HSE06 run on NaTlCa2Cl8 (space group P2/m, No. 10) finished: calculated band gap = 3.3 eV
r²SCAN+rVV10 run on C16H24Cl2N2O4 (space group P-1, No. 2) finished: per-atom electron population of the occupied N(2p) states = 3.5, occupied N 2p band centre relative to the VBM = -7.89 eV, per-atom electron population of the occupied Cl(3p) states = 5.1, occupied Cl 3p band centre relative to the VBM = -3.75 eV
r2SCAN run on NbMn2Pd9 (space group P4/mmm, No. 123) finished: ΔEf = -0.4 eV per atom
r2SCAN run on Ni2SnP (space group Pnma, No. 62) finished: average net Bader charge per Ni atom = -0.06 e, average net Bader charge per Sn atom = 0.43 e, average net Bader charge per P atom = -0.31 e
r²SCAN + spin-orbit coupling run on ZrOSe (space group P2_13, No. 198), hole transport finished: Seebeck coefficient at 600 K and a carrier concentration of 1e+18 cm⁻³ = 616 uV/K, Seebeck coefficient at 600 K and a carrier concentration of 1e+19 cm⁻³ = 419 uV/K, Seebeck coefficient at 600 K and a carrier concentration of 1e+20 cm⁻³ = 228 uV/K, Seebeck coefficient at 600 K and a carrier concentration of 1e+21 cm⁻³ = 85 uV/K
HSE06 run on ThCdNAs (space group R-3m, No. 166), +1.5% uniaxial strain along [11-20] finished: lowest zone-center optical phonon frequency (negative if imaginary) = 63.20 cm-1
r²SCAN+rVV10 run on Hf2PS2 (space group R-3m) finished: light transmittance τv of a 10 nm layer = 51 %, hyperbolic bandwidth = 0.70 eV, average interband dielectric loss factor ε″ over the 800–2500 nm band = 2.6
r²SCAN+rVV10 run on C5H13N3O4S (space group P-1, No. 2) finished: principal component of the electric field gradient at the sulfur site = -22.8 ×10²¹ V/m², asymmetry parameter of the electric field gradient at S = 0.84, magnitude of CQ(S) = 38.2 MHz, maximum sulfur nuclear quadrupole resonance (NQR) frequency = 21.2 MHz
r²SCAN shifted to the HSE06 gap run on Ac2TeSF2 (space group P-3m1, No. 164) finished: long-wavelength index of refraction = 2.32, high-frequency dielectric constant = 5.38, 589 nm refractive index = 2.46, Δn(λ → ∞) = 0.085, optical birefringence at 589 nm = 0.070, E_onset (direct absorption, α = 1/μm) = 2.40 eV
r2SCAN run on SrFeOS (space group P2_1/m, No. 11) finished: elastic stiffness C44 = 23.1 GPa, elastic stiffness C55 = 10.9 GPa, elastic stiffness C66 = 71.7 GPa, elastic stiffness C15 = 8.6 GPa, elastic stiffness C25 = 5.7 GPa, elastic stiffness C35 = 5.4 GPa
r²SCAN with HSE06 band edges run on Y3Au3Sb4 (space group I-43d, No. 220), C incorporated on the Sb sublattice, in the growth that favours it most (remark: further charges may be stable) finished: formation energy (EF = Eg/2) = 4.13 eV
r²SCAN+rVV10 with HSE06 band edges run on HgZn2Se3 (space group Cc, No. 9), Se on the Hg site, in the growth that favours it most (remark: further charges may be stable) finished: formation energy (charge +2, Fermi level at VBM) = 1.17 eV, formation energy (charge +1, Fermi level at VBM) = 1.24 eV, formation energy (charge 0, Fermi level at VBM) = 1.63 eV, formation energy (charge -1, Fermi level at VBM) = 3.05 eV, formation energy (charge -2, Fermi level at VBM) = 4.37 eV